Simulation summary

r²SCAN predicts that triclinic KCa₂(HPO₄)(H₂PO₄)₃·2H₂O (P1) (remark: signs depend on the cell's orientation) has a second-harmonic coefficient (d32) of 0.04 pm/V, a second-harmonic coefficient (d16) of -0.03 pm/V, a second-harmonic coefficient (d11) of -0.02 pm/V and a second-harmonic coefficient (d22) of -0.01 pm/V.